DFT results

Task: estimate the r2SCAN result for cubic Y4SiSe3 (space group Pm-3m, cubic).
Answer: V/N 24.2 Å³ per atom

Task: estimate the r2SCAN+rVV10+SOC result for rhombohedral Al2Ga3N3As2 (space group R3m, rhombohedral).
Answer: V/N 15.0 Å³ per atom

Task: estimate the N12 result for Ba2Zn3Ag (space group R-3m).
Answer: V/N 25.1 Å³ per atom

Q: What does r2SCAN+D3(BJ)-ATM give for rhombohedral AuCsF6 (space group R-3, rhombohedral) (-3% biaxial strain in the (10-10) plane)?
A: The V/N is 16.7 Å³ per atom.